Calculated properties

DFT-r2SCAN predicts that TaPd2Ni [P4/mmm] (-2.4% (001) biaxial strain) has an average DOS within approximately ±0.2 eV of the Fermi level of 1.195 states/eV per atom, a Fermi velocity averaged over the Fermi surface of 2.037 10⁵ m/s, a spin polarisation of the electronic states near the Fermi level of 49.52 %, a largest local magnetic moment (spin contribution) of 0.310 μ_B, a strain energy per atom of 18.14 meV atom⁻¹ and a mean in-plane stress (negative in compression) of -8.740 GPa.
DFT-r2SCAN gives Ba2Sr2BeO5 [Immm] an average volume per atom of 16.4 A^3/atom.
an optimally tuned hybrid with spin-orbit coupling predicts that BaYCuSe3 [Cmcm] has a calculated E_gap of 2.25 eV.
DFT-r2SCAN gives Cs3Hg2PdF9 [P-3m1] an effective mass of electrons of 0.47 m_e.
r2SCAN+rVV10 gives CuScTe2 [P2/m] a shortest Cu–Te distance of 2.56 angstrom and a shortest Sc–Te distance of 2.87 angstrom.
DFT-r2SCAN gives Ba2Sr2Zn [I4/mmm] an E_form of -0.08 eV per atom.
r2SCAN+rVV10 predicts that BaPmAgTe3 [Cmcm] has an average Ag Bader charge of 0.00 e, an average Ba Bader charge of 1.42 e, an average Pm Bader charge of 1.76 e and an average Te Bader charge of -1.06 e.
DFT-r2SCAN predicts that La6Zn5Sb [Cmmm] has an average QTAIM atomic volume of La of 25.6 Å³, an average QTAIM atomic volume of Zn of 27.3 Å³ and an average QTAIM atomic volume of Sb of 38.1 Å³.